Ge3Si2Sn (space group Cm) / DFT-PBEsol / cell volume V (Z = 2): 280.6 Å³ / volume per atom: 23.38 Å³
Ge4IrLa2Ni3 (space group P4mm) / DFT (r2SCAN) / unit-cell volume: 176.1 Å³ / number of atoms in the cell: 10
GaHS2 (space group Pna2_1) / DFT (r2SCAN) / cell volume: 312.6 Å³ / number of atoms in the cell: 16 / volume per atom: 19.54 Å³
AlCu3Zn2 (space group Cmmm) / r2SCAN+D3(BJ)-ATM+SOC / unit cell volume: 149.0 Å³ / number of formula units Z: 2
MgRu4Ti3 (space group R-3m) / PET-OMat-S (machine-learned potential) / unit cell volume (hexagonal axes, Z = 3): 352.5 Å³
GdNi4In (space group F-43m) / DFT-PBEsol / volume of the conventional unit cell (Z = 4): 338.2 Å³
cubic barium tin oxide / DFT-PBEsol / cell volume V: 70.38 Å³ / number of formula units Z: 1
Cd2PtY (space group Cmcm) / DFT (r2SCAN) / unit cell volume: 347.6 Å³ / number of atoms in the cell: 16
BeMnTe2 (space group I-42d) / SevenNet-0 (machine-learned potential) / volume of the unit cell (16 atoms): 439.7 Å³ / volume per atom: 27.48 Å³
Cl6CrCs2Sn (space group I4/mmm) / r2SCAN+U+rVV10 / volume of the unit cell (20 atoms): 588.2 Å³ / volume per atom: 29.41 Å³
BS8W3 (space group Pmc2_1) / r2SCAN+rVV10 / unit cell volume: 1028 Å³ / number of formula units Z: 4
ScMoB3 (space group Cmcm) / DFT (r2SCAN) / conventional cell volume: 198.8 Å³ / number of formula units Z: 4 / volume per atom: 9.940 Å³
Cu4Pt3Ti4 (space group Immm) / DFT (r2SCAN) / unit cell volume: 310.6 Å³ / number of formula units Z: 2 / volume per atom: 14.12 Å³
CoIr (space group C2/m) / MACE-MPA-0 (machine-learned potential) / cell volume: 102.3 Å³ / number of formula units Z: 4 / volume per atom: 12.79 Å³
In2GaAlO6 (space group R3) / MACE-MPA-0 (machine-learned potential) / cell volume V (hexagonal axes): 335.5 Å³ / number of atoms in the cell: 30
BiCuYb (space group P6_3mc) / DFT (r2SCAN) / volume of the unit cell (Z = 2): 138.7 Å³
AgScZr2 (space group P4mm) / MACE-MPA-0 (machine-learned potential) / conventional cell volume: 87.39 Å³ / number of formula units Z: 1
Cs2HgSe2 (space group C2/m) / SevenNet-l3i5 (machine-learned potential) (remark: doubtful) / conventional cell volume (Z = 2): 458.8 Å³ / volume per atom: 45.88 Å³
Mo2W (space group Cmmm) / EAM (force field) / unit-cell volume (Z = 4): 189.7 Å³
GeSi2O6 (space group C222) / DFT (r2SCAN) / volume of the conventional unit cell: 260.7 Å³ / number of formula units Z: 2 / volume per atom: 14.48 Å³
rock salt zinc(II) selenide / r2SCAN+rVV10 / cell volume (8 atoms): 148.2 Å³
B4Ca2Ir3Rh3 (space group P2/m) / DFT (r2SCAN) / volume of the unit cell (12 atoms): 157.7 Å³ / volume per atom: 13.14 Å³
BaHf2O6Sr (space group P4/mmm) / DFT-PBEsol / conventional cell volume: 141.2 Å³ / number of atoms in the cell: 10
Ir3Mn2Ni3 (space group P4mm) / DFT (r2SCAN) / unit cell volume: 100.9 Å³ / number of atoms in the cell: 8 / volume per atom: 12.61 Å³